Simulation summary

With DFT (LDA), we obtain for cubic PdTl2F6 (Fm-3m, No. 225) a unit-cell volume (36 atoms) of 556.7 Å³.
With PET-MAD-S 1.6+D3(BJ) (machine-learned potential), we obtain for Ca2NCl (P-3m1) a cell volume V (4 atoms) of 74.86 Å³ and a volume per atom of 18.71 Å³.
With DFT-PBEsol, we obtain for defect chalcopyrite CdGa2Te4 (I-4) a cell volume of 439.2 Å³ and a number of atoms in the cell of 14.
Calculations on monoclinic C12H6N18ORb2 (C2/c, No. 15) with r2SCAN+rVV10 yield a unit cell volume of 1989 Å³, a number of atoms in the cell of 156 and a volume per atom of 12.75 Å³.